According to r2SCAN, the (323) surface of Mg8Hg3CdSe12 (P1) has a surface energy of 0.43 J/m². According to PBEsol+DMFT, Ta3TiMn8Al4 (Pm-3m, No. 221) has a largest lasting moment of a d shell in the paramagnet of 1.032 μB, a largest instantaneous moment of a d shell of 2.150 μB and a mass enhancement of the quasiparticles of 2.192. At the r2SCAN level, BaMg2Ag2Ga2 (R-3m, No. 166) shows a volume of 23.3 Å³ per atom. At the r2SCAN+rVV10 with HSE06 band edges level, F on Te's site in Cd7ZnTe8 (F-43m) (site 16e at 0.38 0.38 0.38, in the growth that favours it most) shows a formation energy with Fermi level at valence band top (charge +1) of 0.67 eV, a formation energy with Fermi level at valence band top (charge 0) of 2.19 eV and a formation energy with Fermi level at valence band top (charge -1) of 2.79 eV. At the r2SCAN+rVV10 level, (H3O)(H2)Cl·2H2O (Cc) shows an electron mass (at 21° from [101]) of 0.89 m_e, an electron mass (along b) of 1.2 m_e and an electron mass (at 2° from [10−1]) of 1.3 m_e. According to r2SCAN with HSE06 band edges, C on the Al site (C(Al)) in Al2CS (I-42d, No. 122) (in the growth environment that most promotes this defect) (remark: further charges may be stable) has a formation energy with Fermi level at valence band top (charge +1) of 1.75 eV and a formation energy with Fermi level at valence band top (charge -1) of 6.82 eV. At the r2SCAN level, Ba2Pt6Si (C2/m, No. 12) (in the unit cell of Ca2Pt6Si) shows a density of states within about 0.2 eV of the Fermi level of 0.267 states/eV per atom. At the r2SCAN level, VFePd2 (P4/mmm, No. 123) shows a unscreened plasma energy of free electrons of 3.61 eV, a least unscreened plasma energy over polarisations of 3.42 eV, a lowest plasmon of 10.23 eV, a plasmonic quality −ε1/ε2 at 633 nm of 0.04, a sunlight absorbed by an opaque piece of 37 % and a daylight through a 10 nm film of 12 %. According to r2SCAN, MgHfZn6 (Amm2, No. 38) has a volume of 15.8 Å³ per atom. According to PBEsol, stannite Cu2CdSnS4 has an onset of strong absorption (10 per μm) of 1.284 eV, a reflectance at 589 nm of 23.65 %, a refractive index at 589 nm of 2.719, an extinction coefficient at 589 nm of 0.644, a refractive index at 193 nm of 2.177 and an extinction coefficient at 193 nm of 1.741. At the r2SCAN level, Ta2Ni2Ru (P4/mbm, No. 127) shows a plasma frequency of 3.65 eV, a rms Fermi velocity of 3.49 ×10⁵ m/s, a resistivity times mean free path of 14.0 ×10⁻¹⁶ Ω m², a lowest plasma frequency of 2.95 eV, a highest plasma frequency of 4.75 eV and a resistivity times mean free path along best axis of 9.46 ×10⁻¹⁶ Ω m². At the r2SCAN level, Y6GaP2Se3 (C2/m, No. 12) shows a colour CIELAB (L*) of 57, a colour CIELAB (a*) of 6, a colour CIELAB (b*) of -3 and a colour CIELAB (C*) of 7.